First-principles data

ScPb2NbO6 (space group Pmm2, no. 25) was studied in r2SCAN, where its volume of the conventional unit cell equals 139.2 Å³ and its number of formula units Z equals 1. beta-gallium(II) selenide (space group P63/mmc, no. 194) was studied in PBE+D3, where its volume of the conventional unit cell (8 atoms) equals 201.0 Å³ and its volume per atom equals 25.12 Å³. Cd3In3P3Se2S (space group Cm) was studied in SevenNet-l3i5 (machine-learned potential), where its volume of the conventional unit cell equals 664.2 Å³, its number of atoms in the cell equals 24 and its volume per atom equals 27.67 Å³. Ta2Co21B6 (space group Fm-3m, no. 225) was studied in r2SCAN, where its volume of the conventional unit cell equals 1141 Å³ and its number of formula units Z equals 4. Within PBEsol, Fe10MnCo (space group P-1) is found to have a volume of the conventional unit cell (12 atoms) of 130.4 Å³. CaF2 (space group Fm-3m) was studied in RPBE, where its volume of the conventional unit cell equals 176.7 Å³ and its number of atoms in the cell equals 12. Li7AsN4 (space group P-43m, no. 215) was studied in r2SCAN, where its volume of the conventional unit cell equals 108.4 Å³, its number of atoms in the cell equals 12 and its volume per atom equals 9.030 Å³. KAlSi (space group P-6m2) was studied in PET-MAD-S 1.6 (machine-learned potential), where its volume of the conventional unit cell equals 83.79 Å³ and its number of atoms in the cell equals 3. Within rVV10, BiPS (space group P1) (remark: doubtful: the cells may differ in a second way, such as a distortion that only some of them made, so their differences needn't come from the stated change) is found to have a volume of the conventional unit cell (Z = 2) of 157.8 Å³ and a volume per atom of 26.30 Å³. Within mBEEF, MoRu2Cu (space group P4/mmm) is found to have a volume of the conventional unit cell of 53.89 Å³, a number of atoms in the cell of 4 and a volume per atom of 13.47 Å³. Within r2SCAN, Sc2MgCu2 (space group Cmmm, no. 65) is found to have a volume of the conventional unit cell of 185.9 Å³ and a number of atoms in the cell of 10. Within r2SCAN, BaLa2Cu6 (space group P6/mmm, no. 191) is found to have a volume of the conventional unit cell of 197.8 Å³ and a number of atoms in the cell of 9.